Simulation summary

InGaNAs in Cm / DFT-PBE / unit cell volume 311.1 Å³ / number of atoms in the cell 16
Fe4RhPd3 in P4/mmm / DFT-PBEsol / volume of the conventional unit cell 104.5 Å³ / number of formula units Z 1